Computed values

## hexagonal Sb2Te (P-3m1)
r2SCAN+rVV10 results
unit cell volume (9 atoms): 286.2 Å³
volume per atom: 31.80 Å³